Simulation summary

At the HSE06 level, F on O's site next to Mg on Si's site in α-quartz SiO2 in P3221 (remark: shallow levels aren't counted) shows a most negative thermodynamically stable charge state of -1 e.